Simulation summary

Compound	Space group	Method	Result
CrV₂Si₆	C222	r²SCAN	elastic constant (C11) 416 GPa; elastic constant (C12) 57.6 GPa; elastic constant (C13) 79.3 GPa; elastic constant (C22) 392 GPa; elastic constant (C23) 77.9 GPa; elastic constant (C33) 437 GPa
Ni3Co3S8	R-3m	r²SCAN	elastic constant (C11) 212 GPa; elastic constant (C12) 90.3 GPa; elastic constant (C13) 97.2 GPa; elastic constant (C33) 204 GPa; elastic constant (C44) 58.4 GPa; elastic constant (C14) -5.1 GPa
PtRhLaP₂	P4/nmm	r²SCAN	elastic constant (C11) 224 GPa; elastic constant (C12) 119 GPa; elastic constant (C13) 117 GPa; elastic constant (C33) 237 GPa; elastic constant (C44) 81.2 GPa; elastic constant (C66) 67.3 GPa
NbNaS₂	P6₃/mmc	r²SCAN	elastic constant (C11) 176 GPa; elastic constant (C12) 54.1 GPa; elastic constant (C13) 37.1 GPa; elastic constant (C33) 148 GPa; elastic constant (C44) 45.9 GPa
Zn₂SnO₄ (dizinc stannate)	Cmmm	r²SCAN	elastic constant (C11) 234 GPa; elastic constant (C12) 108 GPa; elastic constant (C13) 67.9 GPa; elastic constant (C22) 298 GPa; elastic constant (C23) 178 GPa; elastic constant (C33) 336 GPa
AlRh₂	Cmcm	r²SCAN	elastic constant (C11) 334 GPa; elastic constant (C12) 179 GPa; elastic constant (C13) 158 GPa; elastic constant (C22) 350 GPa; elastic constant (C23) 138 GPa; elastic constant (C33) 398 GPa
La6AgTe5	C2/m	r2SCAN+rVV10	elastic constant (C44) 42.7 GPa; elastic constant (C55) 44.2 GPa; elastic constant (C66) 28.7 GPa; elastic constant (C15) -21.4 GPa; elastic constant (C25) 21.6 GPa; elastic constant (C35) 0.2 GPa
CoTbGe	Pnma	r²SCAN	elastic constant (C11) 162 GPa; elastic constant (C12) 30.4 GPa; elastic constant (C13) 40.1 GPa; elastic constant (C22) 170 GPa; elastic constant (C23) 56.9 GPa; elastic constant (C33) 99.2 GPa
Zn₈V	I4/mmm	r²SCAN	elastic constant (C11) 148 GPa; elastic constant (C12) 50.2 GPa; elastic constant (C13) 83.2 GPa; elastic constant (C33) 138 GPa; elastic constant (C44) 60.5 GPa; elastic constant (C66) 38.5 GPa
Zn₂Ni₄Sr₃	C2/m	r²SCAN	elastic constant (C46) 8.7 GPa
Co₂Ca₂Ge₂N	C2/m	r²SCAN	elastic constant (C11) 177 GPa; elastic constant (C12) 40.3 GPa; elastic constant (C13) 37.6 GPa; elastic constant (C22) 141 GPa; elastic constant (C23) 68.5 GPa; elastic constant (C33) 135 GPa
In₃Cu₇	P-1	r²SCAN	elastic constant (C45) -3.4 GPa; elastic constant (C46) 5.2 GPa; elastic constant (C56) 6.1 GPa